Crystal, Space group, Functional, Average net Bader charge per H atom [e], Average net Bader charge per O atom [e], Average net Bader charge per N atom [e]
C10H15NO, P21, r²SCAN+rVV10, 0.07, -1.21, -1.06